First-principles data

With r²SCAN, we obtain for the scandium silver arsenide ScAg5As in P4/mmm, No. 123 a volume of the unit cell of 135.0 Å³ and a number of formula units Z of 1. Calculations on SrPdO3 in Pnma with r2SCAN+rVV10 yield a volume of the unit cell (Z = 4) of 244.6 Å³. With PBE, we obtain for the Li-Ag-Sn compound LiAgSn2 in P-3m1, No. 164 a volume of the unit cell of 93.66 Å³ and a number of atoms in the cell of 4. With LDA, we obtain for the Cu-Ag-Zn compound Cu2AgZn in P4mm, No. 99 (remark: doubtful: it relaxed to a cell whose proportions differ from the given one's by over 8%) a volume of the unit cell (4 atoms) of 50.35 Å³. Calculations on the sodium magnesium phosphide NaMgP in P4/nmm, No. 129 with SCAN+rVV10 yield a volume of the unit cell (6 atoms) of 125.0 Å³. Calculations on the Gd-Cd compound GdCd2 in P6/mmm, No. 191 with SevenNet-0 (machine-learned potential) yield a volume of the unit cell (Z = 1) of 75.74 Å³. Calculations on VTiGe4 in C2/m with BEEF-vdW yield a volume of the unit cell (12 atoms) of 187.9 Å³. Calculations on Ti6BSb2 in P-62m, No. 189 with OFR2 yield a volume of the unit cell of 148.0 Å³ and a number of atoms in the cell of 9. With r²SCAN, we obtain for FeB2 in Pmma a volume of the unit cell of 92.76 Å³, a number of formula units Z of 4 and a volume per atom of 7.730 Å³. Calculations on GaIn2P2Sb in I-4m2, No. 119 with PET-MAD-S 1.6+D3(BJ) (machine-learned potential) yield a volume of the unit cell (Z = 2) of 312.9 Å³ and a volume per atom of 26.08 Å³. With r²SCAN, we obtain for Y2NiAlGe5 in Amm2 a volume of the unit cell (Z = 2) of 345.8 Å³. With MACE-MPA-0 (machine-learned potential), we obtain for the Zr-Pd-Cu-In compound Zr2PdCu3In2 in P-4m2, No. 115 a volume of the unit cell of 137.2 Å³ and a number of formula units Z of 1. Calculations on Zr3GeO8 in I-42m, No. 121 with rigid-ion Morse (force field) yield a volume of the unit cell of 265.9 Å³ and a number of atoms in the cell of 24. With vdW-DF-cx, we obtain for the Li-Pb-Sn compound Li2PbSn in P4/mmm, No. 123 a volume of the unit cell (Z = 1) of 85.70 Å³. With PBEsol, we obtain for the tin carbide Sn2C in I-4m2, No. 119 a volume of the unit cell of 258.3 Å³ and a number of atoms in the cell of 12. Calculations on Ga6NSb5 in Cm, No. 8 with PET-OMAD-S (machine-learned potential) yield a volume of the unit cell (24 atoms) of 601.5 Å³.